Computed values

Task: estimate the PET-OMat-S (machine-learned potential) result for Co3AgRu3 [R3m].
Answer: volume of the unit cell (hexagonal axes, Z = 3) 277.9 Å³

Q: What does r²SCAN give for Fe5NiRh4 [P3m1]?
A: The cell volume V is 128.3 Å³ and the number of atoms in the cell is 10.

Task: estimate the MACE-MPA-0 (machine-learned potential) result for VWZrN2 [Cc].
Answer: unit-cell volume 237.4 Å³ and number of atoms in the cell 20

Task: estimate the HSE result for ThZrGe2NbN7 [Cmm2].
Answer: unit cell volume (Z = 4) 657.1 Å³ and volume per atom 13.69 Å³

Q: What does r²SCAN give for ZnCuKF6 [F-43m]?
A: The unit-cell volume is 475.9 Å³ and the number of atoms in the cell is 36.

Task: estimate the r²SCAN result for UCaSb2 [R-3m].
Answer: unit cell volume (hexagonal axes, Z = 3) 384.4 Å³

Q: What does non-SCC DFTB (tight binding) give for alpha-quartz SiO2 [P3221]?
A: The unit cell volume is 110.8 Å³ and the number of formula units Z is 3.

Q: What does r2SCAN+rVV10 give for NiK2Se2 [Immm]?
A: The volume of the unit cell (10 atoms) is 250.4 Å³ and the volume per atom is 25.04 Å³.

Q: What does r²SCAN give for Be4H7F [Pmn21]?
A: The cell volume (24 atoms) is 211.7 Å³.

Task: estimate the r²SCAN result for cubic boron antimonide.
Answer: unit cell volume (8 atoms) 144.6 Å³

Q: What does vdW-DF2 give for LiNO3 [R-3c]?
A: The cell volume (hexagonal axes) is 304.6 Å³ and the number of atoms in the cell is 30.

Task: estimate the BLYP+D3(BJ) result for Cd3Hg2Te5 [R3m].
Answer: conventional cell volume (hexagonal axes, 30 atoms) 1052 Å³ and volume per atom 35.05 Å³